When CsAuF₆ (space group R3̄m, no. 166) is calculated with PET-MAD-S 1.6 (machine-learned potential), the cell volume (hexagonal axes, Z = 3) is 447.9 Å³. We ran DFT-PBEsol on AgHF2 (space group R-3m) and found that its cell volume (hexagonal axes) is 165.8 Å³, its number of atoms in the cell is 12 and its volume per atom is 13.82 Å³. We ran PET-OMat-S (machine-learned potential) on ScTaInC (space group P6̄m2, no. 187) and found that its cell volume (Z = 2) is 135.4 Å³ and its volume per atom is 16.92 Å³. When TaNbRu₂ (space group P4/mmm, no. 123) is calculated with DFT-PBE, the cell volume is 64.26 Å³ and the number of formula units Z is 1. We ran EAM (force field) on D03 Cu₃Al and found that its cell volume (16 atoms) is 180.1 Å³. We ran GFN1-xTB (tight binding) on GaP (space group R3̄m, no. 166) and found that its cell volume (hexagonal axes) is 282.6 Å³ and its number of atoms in the cell is 12. When Cs2HfF6 (space group P-3m1) is calculated with optB88-vdW, the cell volume (9 atoms) is 172.2 Å³. When Ga4Al6P2Sb3As5 (space group C2) is calculated with DFT-PBEsol (remark: doubtful: it relaxed to a cell whose proportions differ from the given one's by over 8%), the cell volume is 960.7 Å³ and the number of formula units Z is 2.